Calculated properties

compound; space group; functional; result
GeNb2SiSb2; #115; PET-OMat-S (machine-learned potential); "shear modulus (VRH average) 75.93 GPa; E_Hill 188.7 GPa; elastic constant C11 182.9 GPa; elastic constant C12 91.09 GPa; elastic constant C13 82.31 GPa; elastic constant C33 225.8 GPa"
SrVNiAs2; I-4m2; MACE-MPA-0 (machine-learned potential); "shear modulus (VRH average) 27.64 GPa; E_Hill 71.83 GPa; elastic constant C11 106.6 GPa; elastic constant C12 40.10 GPa; elastic constant C13 43.79 GPa; elastic constant C33 75.46 GPa"
Ta2Mo5; #139; PET-MAD-S 1.6 (machine-learned potential); "shear modulus (VRH average) 93.52 GPa; E_Hill 237.5 GPa; elastic constant C11 303.4 GPa; elastic constant C12 108.1 GPa; elastic constant C13 106.0 GPa; elastic constant C33 298.5 GPa"
Be3Mg2CdSe6; C2; PET-MAD-S 1.6 (machine-learned potential); "shear modulus (VRH average) 28.54 GPa; E_Hill 73.80 GPa; ω_max(Γ) of the simulation cell 506.0 cm^-1; ΔE_mix vs. P-4m2 BeMgSe2 and P-4m2 BeCdSe2 0.085 meV/atom; Voigt-Reuss-Hill Poisson ratio ν_VRH 0.293; aggregate compressional wave velocity VP 4.814 km s⁻¹"
Li2PdCu9; #164; PET-OMat-S (machine-learned potential); "shear modulus (VRH average) 38.65 GPa; E_Hill 104.2 GPa; ω_max(Γ) of the simulation cell 414.1 cm^-1; ΔE_mix vs. Pm-3m PdCu3 and Pm-3m LiCu3 -3.211 meV/atom; Voigt-Reuss-Hill Poisson ratio ν_VRH 0.348; aggregate compressional wave velocity VP 4.599 km s⁻¹"
V2CrMo; #123; PET-OMat-S (machine-learned potential); "shear modulus (VRH average) 46.63 GPa; E_Hill 130.5 GPa; elastic constant C11 275.6 GPa; elastic constant C12 218.8 GPa; elastic constant C13 151.0 GPa; elastic constant C33 348.9 GPa"
Au3AsSe4; #215; MACE-MPA-0 (machine-learned potential); "shear modulus (VRH average) 2.51 GPa; E_Hill 7.41 GPa; elastic constant C11 55.91 GPa; elastic constant C12 51.27 GPa; elastic constant C44 2.65 GPa; Voigt-Reuss-Hill Poisson ratio ν_VRH 0.477"
SrAgGe3; I4mm; PET-OMAD-S (machine-learned potential); "shear modulus (VRH average) 20.82 GPa; E_Hill 56.27 GPa; elastic constant C11 82.04 GPa; elastic constant C12 58.41 GPa; elastic constant C13 48.89 GPa; elastic constant C33 90.94 GPa"
Rb2TeBr4; #139; DFT (PBEsol); "shear modulus (VRH average) 5.72 GPa; E_Hill 14.36 GPa; elastic constant C11 21.06 GPa; elastic constant C12 5.63 GPa; elastic constant C13 5.05 GPa"
CuGaAl; F-43m; SevenNet-0 (machine-learned potential); "shear modulus (VRH average) 20.70 GPa; E_Hill 57.76 GPa; elastic constant C11 111.6 GPa; elastic constant C12 82.11 GPa; elastic constant C44 26.00 GPa; Voigt-Reuss-Hill Poisson ratio ν_VRH 0.395"
NaAg3ZrTe4; #215; MACE-MPA-0+D3(BJ) (machine-learned potential); "shear modulus (VRH average) 5.07 GPa; E_Hill 14.40 GPa; elastic constant C11 41.01 GPa; elastic constant C12 24.16 GPa; elastic constant C44 3.56 GPa; Voigt-Reuss-Hill Poisson ratio ν_VRH 0.419"
Al3GaN3P; #1; PET-MAD-S 1.6 (machine-learned potential); "shear modulus (VRH average) 88.10 GPa; E_Hill 222.9 GPa; ω_max(Γ) of the simulation cell 729.2 cm^-1; relative energy E_rel (reference: Pm ordering) -20.87 meV/atom; Voigt-Reuss-Hill Poisson ratio ν_VRH 0.265; empirical Vickers hardness estimate 13.30 GPa"